Calculated properties

crystal & space group & theory & result \\
\hline
monoclinic Rb$_{2}$WO$_{8}$ & P2$_{1}$/c, monoclinic & r2SCAN+rVV10 & electron DOS mass 9.86 m_e; DOS effective mass m$_{d}$* for holes 11.37 m_e; closest approach in energy of the next band to the lowest conduction band in the vicinity of the CBM 0.00 eV; effective electron mass m$_{n}$* in the direction of lowest mass 10.52 m_e; abs(E$_{c}$↑ − E$_{c}$↓) 0.00 eV; energy separation to the next conduction band at the CBM 0.03 eV \\
orthorhombic Al$_{4}$PbCaO$_{8}$ & Imm2, orthorhombic & r2SCAN+rVV10 & electron DOS mass 3.45 m_e; DOS effective mass m$_{d}$* for holes 8.99 m_e; closest approach in energy of the next band to the lowest conduction band in the vicinity of the CBM 0.87 eV; effective electron mass m$_{n}$* in the direction of lowest mass 0.87 m_e; effective electron mass m$_{n}$* in the direction of largest mass 3.01 m_e; abs(E$_{c}$↑ − E$_{c}$↓) 0.00 eV \\